Computed values

Formula & Space group & Functional & Result \\
\hline
Ca2YLuCo4Ge4 & C2/m & HSE06 & conventional cell volume (24 atoms) 440.4 Å³ \\
TiLi$_2$Al & Fm$\bar{3}$m & MACE-MPA-0 (machine-learned potential) & conventional cell volume 234.1 Å³; number of formula units Z 4 \\
Mo2WPt6Cu2Ni & Amm2 & EAM (force field) & conventional cell volume (24 atoms) 346.3 Å³ \\
Zr$_5$Al$_3$C & P6$_3$/mcm & r²SCAN & conventional cell volume 337.1 Å³; number of atoms in the cell 18 \\
Ga3Al3As2Sb4 & Cm & PBE+D3(BJ) & conventional cell volume 653.1 Å³; number of formula units Z 2 \\
LaTmO$_3$ & Pnma & r²SCAN & conventional cell volume (Z = 4) 294.4 Å³ \\
Tl$_3$Bi$_2$SbSe$_6$ & C2/m & r2SCAN+rVV10 & conventional cell volume 696.7 Å³; number of formula units Z 2 \\
CaBeH$_4$ & I4$_1$/a & r²SCAN & conventional cell volume (Z = 4) 223.7 Å³ \\